Simulation summary

Formula; Symmetry; Functional; (ρλ)_max (worst transport axis) [×10⁻¹⁶ Ω m²]
P1 Se1 Th1; P4/nmm; r2SCAN meta-GGA; 311
ZnTe5; Cmmm; r2SCAN+rVV10; 35.1
ZrRu2; P63/mmc; r2SCAN meta-GGA; 17.6
AuAs; P42/mmc; r2SCAN meta-GGA; 32.8